Simulation summary

## MnRa2Br6 (P21/c, monoclinic)
r²SCAN+U+rVV10 results
cell volume: 605.7 Å³
number of atoms in the cell: 18
volume per atom: 33.65 Å³